First-principles data

crystal  symmetry  system  theory  remark  Seebeck coefficient (1e+18 cm⁻³ doping, 300 K) [uV/K]  Seebeck coefficient (1e+19 cm⁻³ doping, 300 K) [uV/K]  Seebeck coefficient (1e+20 cm⁻³ doping, 300 K) [uV/K]  Seebeck coefficient (1e+21 cm⁻³ doping, 300 K) [uV/K]
CoCuPtS4  Imma, No. 74  electrons in the conduction band  r2SCAN + spin-orbit coupling  The undoped crystal's own electrons and holes change the coefficient by 10 μV/K or more up to 10¹⁸ per cm³ at 600 K and up to 10¹⁹ at 900 K, and the second set's often at heavier doping and lower temperature too. Those values hang on the gap, and on giving electrons and holes the same relaxation time. r2SCAN usually makes a gap too narrow. HSE06 gives these bands a gap of 1.16 eV  -585  -389  -209  -87